Simulation summary

Mg$_3$V$_5$O$_8$ (P4$_2$/mmc) by r2SCAN+U => largest altermagnetic splitting 0.46 eV, mean altermagnetic splitting 0.068 eV, lead of the best altermagnetic order over the best other 9.4 meV per magnetic atom